Computed values

Within r2SCAN+DMFT at 600 K with a fixed double counting, paramagnetic, CaCu5-type Ni5Th (double counting: fixed, kelvin: 600) is found to have a PM-state E_gap (DMFT) of 0.0 eV, a DMFT quasiparticle mass enhancement m*/mb of 1.49, a Sommerfeld coefficient γ per formula unit from DMFT of 28.9 mJ/(mol K²), a largest screened local moment along one axis from paramagnetic DMFT of 0.13 μB and a max. local √⟨m_z²⟩ (DMFT) of 1.01 μB. When Ni5Th (Haucke compound, P6/mmm) is measured, the band gap is 0 eV (a metal, no gap) and the Sommerfeld coefficient is 38.28 mJ/(mol K²) (polycrystal, low-temperature calorimetry).